First-principles data

| crystal | space group | functional | refractive index at 589 nm (E ⊥ c) | real part of the refractive index for E ∥ c at 589 nm |
|---|---|---|---|---|
| C₁₂H₂₄N₃O₁₂Sm | R3 | r2SCAN+rVV10 shifted to the HSE06 gap | 1.62 | 1.66 |